Calculated properties

| Crystal | Symmetry | Theory | Result |
|---|---|---|---|
| tetragonal PtThO | I4_1/amd, No. 141 | r2SCAN | conventional cell volume (24 atoms) 448.6 Å³ |
| rhombohedral ZrTi3MoN5 | R3m, No. 160 | PBEsol | unit cell volume (hexagonal axes) 296.8 Å³; number of formula units Z 3 |
| orthorhombic Al6Ge | Cmcm, No. 63 | r2SCAN | unit cell volume (Z = 4) 477.7 Å³ |
| monoclinic Hf2Ni2Zn3 | C2/m, No. 12 | r2SCAN | cell volume (14 atoms) 208.3 Å³ |
| orthorhombic NaAcPb2S4 | Cmme, No. 67 | PET-OMat-S+D3(BJ) (machine-learned potential) | volume of the unit cell 829.7 Å³; number of formula units Z 4 |
| rhombohedral KTaO3 | R-3, No. 148 | r2SCAN | cell volume (hexagonal axes) 456.3 Å³; number of atoms in the cell 30 |
| orthorhombic K2AuBr3Cl | Amm2, No. 38 | HSE06 | cell volume V (Z = 2) 479.0 Å³ |
| tetragonal ZnSnSb2 | I-42d, No. 122 | r2SCAN | unit cell volume (16 atoms) 504.5 Å³; volume per atom 31.53 Å³ |
| orthorhombic ordered InP0.75Sb0.25 | Pmm2, No. 25 | PBEsol | cell volume (8 atoms) 219.9 Å³ |
| Al3BN2As2 | Cm | PET-OMat-S (machine-learned potential) | cell volume (Z = 2) 228.2 Å³ |
| tetragonal Ce2Cu2In | P4/mbm, No. 127 | r2SCAN | unit cell volume (Z = 2) 231.2 Å³ |
| Tl2AlH5 | P4/mmm | PET-OMAD-S (machine-learned potential) | unit cell volume 117.4 Å³; number of formula units Z 1; volume per atom 14.68 Å³ |
| orthorhombic SrSnO3 | Cmcm, No. 63 | r2SCAN | cell volume V 264.7 Å³; number of atoms in the cell 20; volume per atom 13.24 Å³ |
| orthorhombic Ba2PbBi2 | Cmc2_1, No. 36 | PET-OMat-S (machine-learned potential) | cell volume V 858.8 Å³; number of formula units Z 4; volume per atom 42.94 Å³ |
| orthorhombic BaInP2N5 | P2_12_12_1, No. 19 | r2SCAN+rVV10 | unit cell volume 500.4 Å³; number of formula units Z 4 |
| monoclinic K2LaBiTe4 | P2/m, No. 10 | HSE06+D3 | cell volume V (8 atoms) 284.2 Å³ |